Calculated properties

Compound	Space group	Functional	Result
tetragonal MgFeSe2O8	#119	r2SCAN+U shifted to the HSE06 gap	calculated onset above band gap 2.32 eV; onset of direct absorption at 10 per μm 5.53 eV; direct absorption at 589 nm 0.00 per μm; efficiency of an ideal solar cell 0.5 μm thick by direct absorption 0.3 %
tetragonal PdNb2	#129	DFT-r2SCAN	width of hyperbolic range 0.00 eV; mean interband ε2 from 800 to 2500 nm 46
monoclinic C16H12O2	#4	SevenNet-l3i5+D3(BJ) (machine-learned potential)	volume 9.8 Å³/atom
CsLi2As	Pmmn	r2SCAN+rVV10 shifted to the HSE06 gap	calculated onset above band gap 0.59 eV; onset of direct absorption at 10 per μm 2.52 eV; direct absorption at 589 nm 1.8 per μm; efficiency of an ideal solar cell 0.5 μm thick by direct absorption 18.2 %